## Ti2Au2Cu2InAl [P-4m2]
r²SCAN+rVV10 results
ΔH_f: -0.32 eV atom⁻¹

## ZnBe7O8 [P-42m, tetragonal]
r2SCAN results
ΔH_f: -2.74 eV atom⁻¹